DFT results

Task: estimate the r²SCAN result for AlAgCu (space group C2/m).
Answer: electrons per atom (filled shells, Cu 3d) 9.8, band centre from the Fermi level (filled shells, Cu 3d) -3.53 eV, electrons per atom (filled shells, Ag 4d) 9.8, band centre from the Fermi level (filled shells, Ag 4d) -5.47 eV, electrons per atom (filled shells, Al 3p) 2.5 and band centre from the Fermi level (filled shells, Al 3p) -4.17 eV

Task: estimate the r2SCAN+rVV10 result for a-Si–Y–O–N (23.7 at.% Si, 15.1 at.% Y, 43.4 at.% O and 17.7 at.% N) (remark: a learned potential made the glass; this method failed its lab check; its conductivities tend to be low).
Answer: Allen-Feldman thermal conductivity (100 K) 0.398 W/(m K), Allen-Feldman thermal conductivity (150 K) 0.553 W/(m K), Allen-Feldman thermal conductivity (200 K) 0.661 W/(m K), Allen-Feldman thermal conductivity (250 K) 0.739 W/(m K), Allen-Feldman thermal conductivity (400 K) 0.875 W/(m K) and Allen-Feldman thermal conductivity (500 K) 0.922 W/(m K)

Task: estimate the r2SCAN+rVV10 result for amorphous Si49H24N15C12 at 2.322 g/cm³ (remark: a learned potential made the glass; this method failed its lab check; its conductivities tend to be low).
Answer: Allen-Feldman thermal conductivity (600 K) 0.818 W/(m K)

Q: What does PET-MAD-S 1.6 (machine-learned potential) give for BaSr3In4As2P2 (space group Cm) (2 + 2 superlattice)?
A: The bulk modulus is 35 GPa.

Task: estimate the r2SCAN+rVV10 with HSE06 band edges result for Pm-3n V3Sb(110) on Immm K2PtS2(001), fit 3 (remark: this method failed a lab check: a barrier's change between two metals on one substrate).
Answer: electron barrier 0.353 eV and hole barrier 2.05 eV

Q: What does r²SCAN give for a (001)-oriented surface of Pt2CaSi2 (space group P4/nmm) (terminated by Ca over Pt)?
A: The work function is 2.16 eV.

Q: What does r²SCAN give for Pt2CeB (space group P6222)?
A: The permittivity at 633 nm (ε1) is 1.7 and the permittivity at 633 nm (ε2) is 16.

Task: estimate the r2SCAN0 result for ZnBaOS (space group Cmcm).
Answer: formation energy -2.12 eV/atom